First-principles data

Calculations on Na at the Zn position neighboring an O monovacancy in zincite (zinc(II) oxide) with DFT (r2SCAN) (remark: a level of Na_Zn may be missing) yield a complex binding energy (> 0 is attractive) for Na_Zn[1-] + V_O[2+] -> (Na_Zn–V_O)[1+] of 1.28 eV and a complex binding energy (> 0 is attractive) for Na_Zn[1-] + V_O[0] -> (Na_Zn–V_O)[1-] of 0.25 eV. With hybrid DFT (HSE06), we obtain for Al on Hf's site next to Sr on Hf's site in monoclinic HfO2 (space group P21/c) (remark: the host may rearrange around Al_Hf–Sr_Hf(0); the host may rearrange around Sr_Hf(0)) a complex binding energy (> 0 is attractive) for Al_Hf[0] + Sr_Hf[0] -> (Al_Hf–Sr_Hf)[0] of 1.59 eV. Calculations on C at the O position neighboring Cl at the O position in monoclinic zirconium oxide (space group P2_1/c) with hybrid DFT (HSE06) (remark: the host may rearrange around C_O–Cl_O(+7); C_O–Cl_O(+7) may not be converged; C_O(+6) may not be converged; a level of C_O–Cl_O may be missing) yield a complex binding energy (> 0 is attractive) for C_O[6+] + Cl_O[1+] -> (C_O–Cl_O)[7+] of -0.22 eV. With DFT (r2SCAN), we obtain for La on Al's site next to a vacancy of Al in alpha-Al2O3 (space group R-3c) (remark: La_Al–v_Al can rearrange into a lower defect; v_Al can rearrange into a lower defect) a complex binding energy (> 0 is attractive) for La_Al[0] + V_Al[1-] -> (La_Al–V_Al)[1-] of 1.66 eV. Calculations on Zn at the Ga position neighboring an O monovacancy in β-gallia with hybrid DFT (HSE06) yield a complex binding energy (> 0 is attractive) for Fermi level at the host's own trapped hole's level of 0.14 eV, a complex binding energy (> 0 is attractive) for EF at midgap of 1.31 eV, a complex binding energy (> 0 is attractive) for EF at the CBM of 0.51 eV and a complex binding energy (> 0 is attractive) for neutral pair from neutral constituents of 2.10 eV. With hybrid DFT (HSE06), we obtain for O at the C position neighboring interstitial N in 4H-silicon carbide (space group P6_3mc) (remark: O_C–N_i(0) can rearrange into a lower defect; O_C–N_i can rearrange into a lower defect; N_i can rearrange into a lower defect) a complex binding energy (> 0 is attractive) for EF at the CBM of 2.11 eV and a complex binding energy (> 0 is attractive) for neutral pair from neutral constituents of 3.20 eV. With hybrid DFT (HSE06), we obtain for a vacancy of O next to a vacancy of O in rutile SnO2 (space group P42/mnm) (remark: v_O–v_O(+4) may not be converged) a complex binding energy (> 0 is attractive) for V_O[2+] + V_O[2+] -> (V_O–V_O)[4+] of -0.91 eV. Calculations on S at the N position neighboring Sn at the Ga position in α-gallium(III) nitride with DFT (r2SCAN) yield a complex binding energy (> 0 is attractive) for S_N[1+] + Sn_Ga[1+] -> (S_N–Sn_Ga)[2+] of -0.89 eV. With hybrid DFT (HSE06), we obtain for Al on Si's site next to interstitial C in diamond cubic Si (space group Fd-3m) (remark: Al_Si–C_i(+1) can rearrange into a lower defect; Al_Si–C_i can rearrange into a lower defect) a complex binding energy (> 0 is attractive) for Al_Si[1-] + C_i[1+] + h⁺ -> (Al_Si–C_i)[1+] of 1.36 eV. With DFT (r2SCAN), we obtain for Al on a lattice site neighboring As on a lattice site in diamond-cubic germanium a complex binding energy (> 0 is attractive) for Al_Ge[1-] + As_Ge[1+] -> (Al_Ge–As_Ge)[0] of 0.59 eV. With DFT (r2SCAN), we obtain for Ti at the Hf position neighboring Y at the Zr position in HZO (HfZrO4) (space group Pc) (ordered alloy) a complex binding energy (> 0 is attractive) for Ti_Hf[0] + Y_Zr[0] -> (Ti_Hf–Y_Zr)[0] of 0.20 eV, a complex binding energy (> 0 is attractive) for Ti_Hf[0] + Y_Zr[1-] -> (Ti_Hf–Y_Zr)[1-] of 0.12 eV, a complex binding energy (> 0 is attractive) for Ti_Hf[1-] + Y_Zr[1-] -> (Ti_Hf–Y_Zr)[2-] of -0.06 eV and a complex binding energy (> 0 is attractive) for Ti_Hf[2-] + Y_Zr[1-] -> (Ti_Hf–Y_Zr)[3-] of -0.26 eV.